First-principles data

1. PdZn$_{11}$In (C2/m): DFT-r2SCAN interband ε2 (3 eV) 9.5, interband ε2 (5 eV) 3.2
2. CrGeSbO6 (P42nm), at 600 K: r²SCAN+U lattice thermal conductivity 14 W/(m K), isotopically pure lattice thermal conductivity 15 W/(m K), lattice thermal conductivity in 100 nm grains 9.2 W/(m K), lattice thermal diffusivity 4.0 mm²/s, isochoric heat capacity 3.63 MJ/(m³ K), heat capacity weighted anharmonic linewidth percent of frequency 1.6
3. Ti$_{4}$NiAg (P4/mmm): DFT-r2SCAN density 6.276 g/cm³, mean distance to the nearest neighbour 2.713 Å, lattice constant a 2.971 Å, lattice constant c 10.73 Å, mean distance from the Ag site to its 12 nearest neighbours 2.924 Å
4. SrNiIn2 (Cmcm): DFT-r2SCAN unscreened plasma energy of free electrons 4.24 eV, least unscreened plasma energy over polarisations 3.13 eV, lowest plasmon 10.93 eV, plasmonic quality −ε1/ε2 at 633 nm 0.66, sunlight absorbed by an opaque piece 37 %, daylight through a 10 nm film 35 %